Computed values

At the r2SCAN level, AuIn2Sc (P4/mmm, tetragonal) shows a scandium 3d occupation number per atom of 2.0, an EF-referenced center of mass of the occupied Sc 3d partial DOS of -1.74 eV, a gold 5d occupation number per atom of 9.6, an EF-referenced center of mass of the occupied Au 5d partial DOS of -4.81 eV, an indium 5s occupation number per atom of 1.2 and an EF-referenced center of mass of the occupied In 5s partial DOS of -5.76 eV. According to HSE06, BaO6 (C2/c, monoclinic) has a calculated min. direct gap of 0.67 eV. At the r2SCAN level, kamchatkite ClCu3KO9S2 (Pnma, orthorhombic) shows a calculated min. direct gap of 1.21 eV. At the r2SCAN level, Pd2RuTe2 (Ibam, orthorhombic) shows a V/N of 19.5 Å^3/atom. According to r2SCAN, a self-localized electron in BiO8P2Y (I-4m2, tetragonal) has an energy gain of the trapped state over the delocalized state of 0.95 eV, a level depth from the CBM (E_CBM − E) of 2.37 eV and a lattice distortion energy of 1.42 eV. At the r2SCAN level, CrNi (P4/mmm, tetragonal) shows a σ_abs/V for a small spherical nanoparticle in water at λ = 400–700 nm of 8.1 μm²/μm³ and a σ_abs/V for a small spherical nanoparticle in water at λ = 700–1350 nm of 4.2 μm²/μm³. According to r2SCAN, Al5Ti6V (P2/m, monoclinic) has a logarithmic volume derivative of the magnetic moment of 2.21 and a K of 114 GPa. At the r2SCAN level, AgMg8Sc2 (P4/mmm, tetragonal) shows an absorptive part of the interband relative permittivity at 3 eV of 11 and an absorptive part of the interband relative permittivity at 5 eV of 3.3. At the r²SCAN+rVV10 level, a Cu(100) contact to 1L-PtS2 shows a work of separation without relaxation of 1.34 J/m2, a vertical separation dz at the interface of 2.07 Å and a WF of the contact of 4.65 eV. At the PBEsol level, CuPd2In (Fm-3m) shows a lowest zone-center optical phonon frequency (negative if imaginary) of 132.2 cm-1. At the r2SCAN level, La8Sn5S (I-4) shows a ρλ product along the least favorable axis of 70.5 ×10⁻¹⁶ Ω m² and a degree of spin polarization of the current of 67 %. At the PBEsol level, RbSbTe2 (R3m) (remark: without LO-TO splitting) shows a highest Γ-point phonon frequency of 154 cm-1. According to HSE06, C3Ge2Mo (P3m1, trigonal) has a lowest zone-center optical phonon frequency (negative if imaginary) of 102.1 cm-1. According to r²SCAN+rVV10, C4H6N2O4 (P-1, triclinic) has an average partial charge on carbon by Bader partitioning of 1.42 e, an average partial charge on hydrogen by Bader partitioning of 0.30 e, an average partial charge on oxygen by Bader partitioning of -1.21 e and an average partial charge on nitrogen by Bader partitioning of -1.32 e. According to r²SCAN+rVV10, Cs3SbTe4 (I-43m, cubic) has an average partial charge on cesium by Bader partitioning of 0.76 e, an average partial charge on antimony by Bader partitioning of 0.56 e and an average partial charge on tellurium by Bader partitioning of -0.71 e. At the r2SCAN level, HgMg2 (110) (P4/nmm, tetragonal) shows a specific surface energy of 0.65 J/m2. According to PBEsol, molybdenum trisulfide (MoS3) (Imma, orthorhombic) has a lowest zone-center optical phonon frequency (negative if imaginary) of -137.2 cm-1. At the r²SCAN+rVV10 level, the P-4m2 Ga2AsP(112) [zincblende (110)]/I-42d CuAlSe2(110) heterointerface, coincidence cell 2 (remark: not checked against measurements) shows a valence band offset of Ga2AsP with respect to CuAlSe2 of 0.00 eV and a conduction band offset of Ga2AsP with respect to CuAlSe2 of -0.13 eV. According to r²SCAN with HSE06 band edges, thallium on the lead site in lead titanate (PbTiO3) (C2/c, monoclinic) (in the growth environment that most promotes this defect) has an E_form (EF at midgap) of 0.04 eV. At the r²SCAN+rVV10 level, CaPb2Se4Sn (P2/m, monoclinic) shows an E_above_hull of 26 meV atom⁻¹, a cohesive energy of 3.85 eV per atom, a density ρ of 6.65 g/cm^3 and a ΔEf with SOC of -0.955 eV per atom. According to r2SCAN, AgAu2Ni (P4/mmm, tetragonal) has a N(EF) including spin-orbit coupling of 0.27 per eV per atom. According to r2SCAN, BBaLiS3 (P21/c, monoclinic) has an rms displacement of B along the a axis at 298 K of 0.111 Å, an rms displacement of B along the b axis at 298 K of 0.102 Å, a 298 K rms displacement ⟨u_c²⟩^(1/2) of boron atoms of 0.111 Å, an rms displacement of S along the a axis at 298 K of 0.137 Å, an rms displacement of S along the b axis at 298 K of 0.112 Å and a 298 K rms displacement ⟨u_c²⟩^(1/2) of sulfur atoms of 0.132 Å. At the r²SCAN+rVV10 level, BiPdSb (P21/m, monoclinic) shows a N(EF) including spin-orbit coupling of 0.44 per eV per atom. In experiments on CaAl2O4 (P21/c), the density is 2.98 g/cm³. At the r2SCAN level, monocalcium aluminate (CaAl2O4) (P6322, hexagonal) shows a density ρ of 2.82 g/cm^3, a formation energy ΔEcp relative to the most competing phases of 141 meV atom⁻¹ and a cohesive energy of 6.13 eV per atom.